Calculated properties

| compound | symmetry | theory | result |
|---|---|---|---|
| Ba4Ta2O9 | P63/m | r2SCAN+rVV10 | total spin moment per formula unit 0.00 μB |
| Be₂SiC₂ | P4̄m2, #115 | r²SCAN | magnetic moment per formula unit 0.00 μB |